Simulation summary

With r²SCAN, we obtain for K3Nb(O2)4 (I-42m) a peak center of the strongest Raman line of 911 cm^-1, an integrated intensity of the strongest Raman line as a percentage of the total of 27, a Raman scattering efficiency S of the strongest mode of 95 ×10⁻⁹ per cm per sr, a summed Raman efficiency ΣS_i (all peaks) of 350 ×10⁻⁹ per cm per sr and an orientationally averaged clamped-ion permittivity of 2.67.
Calculations on CrFe (Cmme) with r2SCAN+SOC yield a m_L(Cr) with spins along the a direction of -0.003 μ_B and a m_orb(Cr) for M ∥ b of -0.002 μ_B.
With r²SCAN, we obtain for HfTaCAs (P-3m1) an elastic stiffness constant C11 of 351 GPa, an elastic stiffness constant C12 of 106 GPa, an elastic stiffness constant C13 of 143 GPa, an elastic stiffness constant C33 of 380 GPa, an elastic stiffness constant C44 of 180 GPa and an elastic stiffness constant C14 of -1.7 GPa.
Calculations on Ni6GeSe2 (I4mm) with r²SCAN yield a shortest Ni–Se distance of 2.29 Å, a shortest Ni–Ge distance of 2.48 Å and a shortest Ni–Ni bond length of 2.49 Å.
Calculations on a (110)-oriented surface of CuVO3 (C2/c) (on: cation) with r2SCAN+U yield an E_ad of CO on a metal(loid) cation of -1.20 eV, an E_ad of H2O on a metal(loid) cation of -0.49 eV and a CO adsorption energy minus H2O adsorption energy on a metal/metalloid cation of -0.72 eV.
With r²SCAN, we obtain for Ag2F5 (C2/c) an absorptive part of the interband relative permittivity at 3 eV of 2.6 and an absorptive part of the interband relative permittivity at 5 eV of 1.3.
Calculations on Ni3PtN (Pm-3m) with r²SCAN yield an unscreened Drude plasma energy of 4.81 eV, a localised surface plasmon Q factor (−ε_1/ε_2) for 633 nm light of 0.38, a solar absorptance at zero transmittance of 38 %, a visible transmittance T_vis at a film thickness of 10 nm of 35 % and an average interband dielectric loss factor ε″ over the 800–2500 nm band of 41.
With r²SCAN, we obtain for rhombohedral BaTiO3 (R3m) a frequency of the strongest IR mode of 243 cm^-1, an integrated molar absorption coefficient of the strongest IR band of 4654 km/mol, an IR intensity summed over all modes of 8028 km/mol and a maximum polar LO phonon wavenumber of 708 cm^-1.
With r²SCAN, we obtain for Y2Ti4Al3N3 (C2/c) a number of 4d electrons per yttrium atom in filled states of 2.0, a centroid of the occupied Y 4d PDOS (E_F = 0) of -2.71 eV, a number of 3d electrons per titanium atom in filled states of 2.7, a centroid of the occupied Ti 3d PDOS (E_F = 0) of -2.49 eV, a number of 3p electrons per aluminum atom in filled states of 2.5 and a centroid of the occupied Al 3p PDOS (E_F = 0) of -2.91 eV.
With r²SCAN, we obtain for SrEuTiO4 (I4mm) a ΔE_hull of 0.0 meV atom⁻¹, a cohesive energy of 6.22 eV per atom and a calculated density of 6.21 g/cm3.
With r2SCAN+rVV10, we obtain for Cd5Te4S (R3m) (evaluated at temperature T = 300 K) a lattice thermal conductivity along the a axis within a single 100 nm grain of 1.8 W m⁻¹ K⁻¹, a κ_L along b in a single 100 nm grain of 1.8 W m⁻¹ K⁻¹ and a phonon thermal conductivity in the c direction inside one 100 nm grain of 1.4 W m⁻¹ K⁻¹.
With r²SCAN, we obtain for YbGeF6 (R-3) a calculated density of 5.05 g/cm3, a decomposition energy (negative if stable) of 99 meV atom⁻¹ and a cohesive energy of 4.61 eV per atom.
Calculations on ScTaIr2 (Pm) with r²SCAN yield a real dielectric function ε_1(633 nm) of 1.9 and an imaginary part of the relative permittivity at 633 nm of 23.
Calculations on BaNi2Si2O7 (I4/mmm) with MS0 (remark: not the ground state; doubtful: it includes the strain energy of another functional's geometry) yield an E_f of -2.1 eV per atom.
Calculations on TiMnRuGe (I-4m2) with r²SCAN yield a solar absorptance at zero transmittance of 46 %, a visible transmittance T_vis at a film thickness of 10 nm of 19 %, a bandwidth of hyperbolic dispersion of 0.00 eV and an average interband dielectric loss factor ε″ over the 800–2500 nm band of 36.
With r²SCAN, we obtain for a (010)-oriented surface of Y3Pd (Pnma) (top layer Y, then YPd) an out-of-plane displacement of outer yttrium atoms (positive away from the slab centre) of -0.16 Å.
Calculations on Cu6Ag (Immm) with r²SCAN yield a R(450 nm) of 58 %, a R(550 nm) of 68 %, a R(633 nm) of 73 % and a R(650 nm) of 75 %.
Calculations on K2MgWO2(PO4)2 (P1) with r²SCAN yield a Bader volume averaged over K sites of 20.4 Å3, a Bader volume averaged over Mg sites of 4.7 Å3, a Bader volume averaged over W sites of 8.9 Å3, a Bader volume averaged over P sites of 2.8 Å3 and a Bader volume averaged over O sites of 16.0 Å3.
Calculations on the 121Sb Mössbauer spectrum of La6Bi3Sb2Te (C2/m) with r2SCAN+rVV10 yield an antimony isomer shift referenced to InSb of 1.11 mm/s, a Sb quadrupole coupling constant of 0.38 mm/s, a zz component of the Sb electric-field-gradient tensor in its principal axis system of -0.87 ×10²¹ V/m² and an asymmetry parameter of the electric field gradient at Sb of 0.72.
Calculations on ScPd2 (Fddd) with r²SCAN yield an electronic DOS in a window of about ±0.2 eV centered on the Fermi energy of 0.442 states/eV per atom, a direction-averaged ω_p of 3.769 eV and a ρ_0λ averaged over transport directions of 17.65 10⁻¹⁶ Ω m².
Calculations on S vacancy in Ag3NbS4 (P-43m) with r2SCAN+rVV10 with HSE06 band edges (remark: further charges may be stable) yield a transition level ε(0/−) measured from the VBM of 2.31 eV and a transition level ε(0/−) measured down from the CBM of 0.25 eV.
Calculations on Mg4Pd5Sn6 (R3m) with r²SCAN yield an elastic stiffness constant C11 of 127 GPa, an elastic stiffness constant C12 of 65.8 GPa, an elastic stiffness constant C13 of 67.1 GPa, an elastic stiffness constant C33 of 128 GPa, an elastic stiffness constant C44 of 29.0 GPa and an elastic stiffness constant C14 of -1.1 GPa.
With r²SCAN, we obtain for Mn2Au (I4/mmm) a density of states at the Fermi level of 0.24 per eV per atom.
With r²SCAN, we obtain for a neutral Ni vacancy defect in CaCu5-type LaNi5 (Ni-rich chemical potential, lattice site 2c, frac. coords. [1/3, 2/3, 0]) a defect formation energy of 0.8 eV.